DFT results

We ran DFT (PBEsol) on HfTiW2N4O4 [Cm] and found that its unit cell volume is 315.1 Å³, its number of formula units Z is 2 and its volume per atom is 13.13 Å³.
When Sr2GdReO6 [No. 225] is calculated with PBE+U, the unit cell volume is 596.8 Å³, the number of formula units Z is 4 and the volume per atom is 14.92 Å³.
We ran DFT-LDA on discandium carbide [No. 166] and found that its cell volume V (hexagonal axes) is 150.7 Å³ and its number of formula units Z is 3.
When IrRh [No. 166] is calculated with r2SCAN meta-GGA, the unit cell volume (hexagonal axes) is 84.17 Å³ and the number of formula units Z is 3.
We ran r2SCAN meta-GGA on Sr3Mn3BiP3 [No. 69] and found that its unit cell volume (Z = 8) is 1977 Å³ and its volume per atom is 24.71 Å³.
When TiIn [Pmma] is calculated with r2SCAN meta-GGA, the cell volume V (4 atoms) is 76.65 Å³ and the volume per atom is 19.16 Å³.
We ran DFT (PBEsol) on low-cristobalite aluminum phosphate and found that its volume of the unit cell is 367.7 Å³ and its number of formula units Z is 4.
When Ti3GaAl2 [Cmmm] is calculated with HSE12s, the volume of the unit cell (12 atoms) is 190.0 Å³ and the volume per atom is 15.83 Å³.
When CuVF6 [No. 139] is calculated with r2SCAN meta-GGA, the conventional cell volume (16 atoms) is 230.9 Å³ and the volume per atom is 14.43 Å³.
When TiTaAlC [No. 187] is calculated with PET-OMAD-S (machine-learned potential), the unit cell volume is 110.6 Å³ and the number of formula units Z is 2.
When zirconium monogermanide [No. 225] is calculated with DFT (PBEsol), the unit cell volume is 158.6 Å³ and the number of atoms in the cell is 8.
We ran PET-OMat-S+D3(BJ) (machine-learned potential) on AgCrO3F [C2/m] and found that its unit cell volume is 354.6 Å³, its number of atoms in the cell is 24 and its volume per atom is 14.78 Å³.
We ran DFT (PBE) on Er2CoAl3 [No. 194] and found that its unit cell volume is 220.9 Å³, its number of atoms in the cell is 12 and its volume per atom is 18.41 Å³.
We ran DFT (PBEsol) on NbFeBe [No. 74] and found that its unit-cell volume is 141.6 Å³ and its number of atoms in the cell is 12.
When Ta3Co2Ir9Zn4 [No. 65] is calculated with r2SCAN meta-GGA, the conventional cell volume is 510.5 Å³ and the number of atoms in the cell is 36.
When InAlSi2 [No. 123] is calculated with HSE06 hybrid DFT (remark: doubtful: it relaxed to a cell whose proportions differ from the given one's by over 8%), the unit cell volume is 75.58 Å³ and the number of formula units Z is 1.
We ran vdW-DF-cx on AgAuSn8 [No. 21] and found that its cell volume V is 515.4 Å³ and its number of formula units Z is 2.
When NbVN2 [No. 25] is calculated with DFT (PBE), the cell volume V is 39.32 Å³, the number of formula units Z is 1 and the volume per atom is 9.829 Å³.
When Rb2AgCeBr6 [No. 14] is calculated with r²SCAN+U, the unit cell volume is 708.8 Å³ and the number of atoms in the cell is 20.
We ran MEAM (force field) on MoPd7 [I4/mmm] and found that its volume of the conventional unit cell is 236.2 Å³ and its number of atoms in the cell is 16.
When MnCo3B4 [Pmm2] is calculated with r2SCAN meta-GGA, the unit-cell volume is 62.88 Å³ and the number of atoms in the cell is 8.
When LaRhGa [No. 189] is calculated with r2SCAN meta-GGA, the unit cell volume is 186.5 Å³ and the number of atoms in the cell is 9.
When Cs2ZnGe3Se8 [No. 19] is calculated with HSE06+D3, the conventional cell volume is 1600 Å³ and the number of atoms in the cell is 56.
When Sr4CaS5 [No. 139] is calculated with r²SCAN+rVV10, the unit cell volume is 528.0 Å³ and the number of formula units Z is 2.
We ran rev-vdW-DF2 on Tl2NCl [No. 31] and found that its cell volume is 192.1 Å³ and its number of atoms in the cell is 8.
When SiSSe [No. 24] is calculated with MACE-MPA-0 (machine-learned potential), the volume of the unit cell is 305.0 Å³, the number of atoms in the cell is 12 and the volume per atom is 25.42 Å³.
When IST [No. 139] is calculated with r²SCAN+rVV10, the cell volume (Z = 2) is 345.7 Å³ and the volume per atom is 28.81 Å³.
When CdTeI [No. 12] is calculated with HSE06+D3, the volume of the unit cell (12 atoms) is 418.6 Å³.
We ran DFT (PBE) on Lu2CoNi2B6 [No. 65] and found that its conventional cell volume is 222.6 Å³ and its number of formula units Z is 2.
We ran DFT (PBEsol) on Rb2NaInBr4 [No. 10] and found that its unit cell volume is 281.3 Å³ and its number of formula units Z is 1.
When Zr5Ga2Sb2 [No. 64] is calculated with r2SCAN meta-GGA, the unit cell volume is 779.8 Å³ and the number of atoms in the cell is 36.
When RuCoAl2 [No. 123] is calculated with DFT (PBEsol), the volume of the unit cell is 49.15 Å³ and the number of formula units Z is 1.